First-principles data

Calculations on O vacancy in MgHf2O5 in Cmcm (site 8f at 0 0.05 0.11) with r2SCAN with HSE06 band edges (remark: further charges may be stable) yield a transition level ε(2+/+) measured from the VBM of 3.57 eV, a transition level ε(2+/+) measured down from the CBM of 2.89 eV, a transition level ε(+/0) measured from the VBM of 4.33 eV, a transition level ε(+/0) measured down from the CBM of 2.12 eV, a transition level ε(0/−) measured from the VBM of 5.83 eV and a transition level ε(0/−) measured down from the CBM of 0.62 eV.
Calculations on the Cl_O defect in fergusonite lanthanum orthoniobate in C2/c, #15 (frac. coords [0.24, 0.47, 0.18], Wyckoff symbol 8f) with r2SCAN with HSE06 band edges (remark: further charges may be stable) yield a transition level ε(+/0) measured from the VBM of 3.82 eV.
With r2SCAN with HSE06 band edges, we obtain for Cu vacancy in Na2Cu4S3 in C2/m (site 4i at 0.48 0 0.62) a transition level ε(0/−) measured from the VBM of 0.03 eV and a transition level ε(0/−) measured down from the CBM of 0.74 eV.
With HSE06, we obtain for the Scᵢ defect in cubic scandium(III) oxide a transition level ε(3+/2+) measured from the VBM of 4.01 eV, a transition level ε(3+/2+) measured down from the CBM of 1.70 eV, a transition level ε(2+/+) measured from the VBM of 4.86 eV, a transition level ε(2+/+) measured down from the CBM of 0.85 eV, a transition level ε(+/0) measured from the VBM of 5.24 eV and a transition level ε(+/0) measured down from the CBM of 0.47 eV.
Calculations on the Vac_O defect in calcite-type indium orthoborate with DD-RSH-CAM yield a transition level ε(2+/0) measured from the VBM of 4.17 eV, a transition level ε(2+/0) measured down from the CBM of 2.23 eV, a transition level ε(0/−) measured from the VBM of 6.26 eV and a transition level ε(0/−) measured down from the CBM of 0.14 eV.
Calculations on the O_S defect in rock-salt calcium sulphide in Fm3̄m, #225 with DD-RSH-CAM (remark: further charges may be stable) yield a transition level ε(2+/0) measured from the VBM of 0.62 eV and a transition level ε(2+/0) measured down from the CBM of 3.60 eV.
With DD-RSH-CAM, we obtain for S vacancy in Y4Si2O7S3 in I41/amd (site 4a at 0 0.75 0.12) (remark: further charges may be stable) a transition level ε(2+/+) measured from the VBM of 3.40 eV, a transition level ε(2+/+) measured down from the CBM of 0.80 eV, a transition level ε(+/0) measured from the VBM of 3.84 eV and a transition level ε(+/0) measured down from the CBM of 0.36 eV.
With r2SCAN with HSE06 band edges, we obtain for F on O's site in CaTe2O5 in P21/c (site 4e at 0.48 0.61 0.09) (remark: further charges may be stable) a transition level ε(+/−) measured from the VBM of 3.05 eV and a transition level ε(+/−) measured down from the CBM of 1.67 eV.
Calculations on the Vac_Se defect in hexagonal Hf₂N₂Se in P6₃/mmc, #194 with r2SCAN with HSE06 band edges (remark: further charges may be stable) yield a transition level ε(2+/+) measured from the VBM of 1.08 eV, a transition level ε(2+/+) measured down from the CBM of 0.39 eV, a transition level ε(+/0) measured from the VBM of 1.44 eV and a transition level ε(+/0) measured down from the CBM of 0.03 eV.
With DD-RSH-CAM, we obtain for the Mg_Sc defect in monoclinic AlLa₂O₆Sc in P2₁/c, #14 a transition level ε(+/−) measured from the VBM of 1.40 eV and a transition level ε(+/−) measured down from the CBM of 5.53 eV.
With HSE06, we obtain for the O_F defect in triclinic AsBaF₇ in P1̄, #2 (Wyckoff site 2i, x = 0.13, y = 0.18, z = 0.58) a transition level ε(+/0) measured from the VBM of 1.46 eV, a transition level ε(+/0) measured down from the CBM of 4.93 eV, a transition level ε(0/−) measured from the VBM of 2.60 eV and a transition level ε(0/−) measured down from the CBM of 3.78 eV.
With r2SCAN with HSE06 band edges, we obtain for interstitial O in Ba2SrSeO6 in Fm-3m (remark: further charges may be stable) a transition level ε(0/−) measured from the VBM of 3.49 eV, a transition level ε(0/−) measured down from the CBM of 1.07 eV, a transition level ε(−/2−) measured from the VBM of 3.55 eV and a transition level ε(−/2−) measured down from the CBM of 1.01 eV.
With HSE06, we obtain for the Mg_Ga defect in tetragonal AgGaS₄Si in I4̄, #82 (remark: further charges may be stable) a transition level ε(0/−) measured from the VBM of 0.36 eV and a transition level ε(0/−) measured down from the CBM of 3.20 eV.
Calculations on the Sn_Sb defect in monoclinic SbPO₄ (antimony(III) phosphate) in P2₁/m, #11 with DD-RSH-CAM yield a transition level ε(+/0) measured from the VBM of 2.72 eV, a transition level ε(+/0) measured down from the CBM of 4.14 eV, a transition level ε(0/−) measured from the VBM of 2.89 eV and a transition level ε(0/−) measured down from the CBM of 3.97 eV.
Calculations on the Vac_Zn defect in cubic S₃SeZn₄ in P4̄3m, #215 with r2SCAN with HSE06 band edges (remark: further charges may be stable) yield a transition level ε(−/2−) measured from the VBM of 1.21 eV and a transition level ε(−/2−) measured down from the CBM of 1.82 eV.
With r2SCAN with HSE06 band edges, we obtain for the Li_Ge defect in Ge (germanium) (remark: further charges may be stable) a transition level ε(0/−) measured from the VBM of 0.01 eV and a transition level ε(0/−) measured down from the CBM of 0.75 eV.
Calculations on the P_O defect in amorphous Al₂HfO₅ (site-to-site average) with r2SCAN (remark: the same calculation in HSE06 failed its lab check; a learned potential made the glass) yield a transition level ε(+/0) measured from the VBM of 2.49 eV, a transition level ε(0/−) measured from the VBM of 2.22 eV and a transition level ε(+/−) measured from the VBM of 2.35 eV.
Calculations on Al vacancy in chalcopyrite AgAlS2 in I-42d with HSE06 yield a transition level ε(2+/+) measured from the VBM of 0.20 eV, a transition level ε(2+/+) measured down from the CBM of 2.96 eV, a transition level ε(+/0) measured from the VBM of 1.10 eV, a transition level ε(+/0) measured down from the CBM of 2.05 eV, a transition level ε(0/2−) measured from the VBM of 1.51 eV and a transition level ε(0/2−) measured down from the CBM of 1.65 eV.
Calculations on the Cl_O defect in tetragonal O₆Sc₂W in P4₂/mnm, #136 (Wyck. 4f, x/a = 0.29, y/b = 0.29, z/c = 0) with HSE06 (remark: further charges may be stable) yield a transition level ε(+/0) measured from the VBM of 3.34 eV and a transition level ε(+/0) measured down from the CBM of 0.59 eV.
Calculations on the Vac_As defect in monoclinic As₃Mg₂PSi₂ in C2, #5 (at (0, 0.7, 0), Wyckoff 2a) with r2SCAN with HSE06 band edges yield a transition level ε(3+/2+) measured from the VBM of 0.16 eV, a transition level ε(3+/2+) measured down from the CBM of 1.67 eV, a transition level ε(2+/+) measured from the VBM of 0.21 eV, a transition level ε(2+/+) measured down from the CBM of 1.62 eV, a transition level ε(+/0) measured from the VBM of 0.71 eV and a transition level ε(+/0) measured down from the CBM of 1.13 eV.
Calculations on the Gaᵢ–S_O pair in beta-gallia in C2/m, #12 with HSE06 (remark: S_O–Ga_i(+3) may not be converged) yield a transition level ε(3+/+) measured from the VBM of 3.63 eV and a transition level ε(3+/+) measured down from the CBM of 0.56 eV.
With r2SCAN with HSE06 band edges, we obtain for S on F's site in cubic BaF2 in Fm-3m (remark: further charges may be stable) a transition level ε(3+/2+) measured from the VBM of 2.32 eV, a transition level ε(3+/2+) measured down from the CBM of 6.45 eV, a transition level ε(2+/+) measured from the VBM of 2.86 eV, a transition level ε(2+/+) measured down from the CBM of 5.90 eV, a transition level ε(+/0) measured from the VBM of 3.51 eV and a transition level ε(+/0) measured down from the CBM of 5.25 eV.
Calculations on the Hᵢ defect in monoclinic Al₂InSb₃ in Cc, #9 with r2SCAN+rVV10 with HSE06 band edges yield a transition level ε(+/−) measured from the VBM of 0.54 eV and a transition level ε(+/−) measured down from the CBM of 1.08 eV.
Calculations on the Fᵢ defect in 2H-tungsten disulphide with HSE06 (remark: further charges may be stable) yield a transition level ε(+/−) measured from the VBM of 0.10 eV and a transition level ε(+/−) measured down from the CBM of 1.49 eV.
Calculations on the Clᵢ defect in bixbyite indium sesquioxide with DD-RSH-CAM (remark: further charges may be stable) yield a transition level ε(3+/+) measured from the VBM of 1.53 eV, a transition level ε(3+/+) measured down from the CBM of 2.17 eV, a transition level ε(+/0) measured from the VBM of 2.43 eV, a transition level ε(+/0) measured down from the CBM of 1.26 eV, a transition level ε(0/−) measured from the VBM of 2.60 eV and a transition level ε(0/−) measured down from the CBM of 1.10 eV.
With r2SCAN+rVV10 with HSE06 band edges, we obtain for the Hᵢ defect in orthorhombic CdCsHoTe₃ in Cmcm, #63 (remark: further charges may be stable; 4f levels left out) a transition level ε(+/−) measured from the VBM of 0.95 eV and a transition level ε(+/−) measured down from the CBM of 1.25 eV.
With HSE06, we obtain for the In_Cd defect in stannite CdCu₂SnTe₄ a transition level ε(+/0) measured from the VBM of 0.69 eV and a transition level ε(+/0) measured down from the CBM of 0.02 eV.
Calculations on the Cl_O defect in monoclinic zirconium oxide with PBE0 yield a transition level ε(+/0) measured from the VBM of 5.26 eV and a transition level ε(0/−) measured from the VBM of 5.52 eV.
With HSE06, we obtain for the Al_Mg defect in orthorhombic GeMg₂N₄Sn in Pmn2₁, #31 a transition level ε(+/0) measured from the VBM of 2.70 eV and a transition level ε(+/0) measured down from the CBM of 0.03 eV.
Calculations on the P_F defect in tetragonal BaFPZn in P4/nmm, #129 with DD-RSH-CAM (remark: further charges may be stable) yield a transition level ε(0/−) measured from the VBM of 1.22 eV and a transition level ε(0/−) measured down from the CBM of 0.52 eV.
Calculations on the Li_Sr defect in tetragonal CuFSrTe in P4/nmm, #129 with HSE06 yield a transition level ε(0/−) measured from the VBM of 0.08 eV and a transition level ε(0/−) measured down from the CBM of 2.46 eV.
Calculations on the S_O defect in amorphous HfO₂ (site-to-site average) with r2SCAN (remark: the same calculation in HSE06 failed its lab check; a learned potential made the glass) yield a transition level ε(2+/+) measured from the VBM of 2.07 eV, a transition level ε(+/0) measured from the VBM of 0.86 eV, a transition level ε(0/−) measured from the VBM of 4.03 eV and a transition level ε(2+/0) measured from the VBM of 1.46 eV.